Q: What does PBEsol give for the Nb-Ni-Rh compound Nb4Ni3Rh5 [Pm]?
A: The conventional cell volume (Z = 1) is 169.5 Å³.

Task: estimate the optB88-vdW result for sodium cadmium telluride (Na2Cd3Te4) [P-43m].
Answer: unit cell volume (9 atoms) 320.4 Å³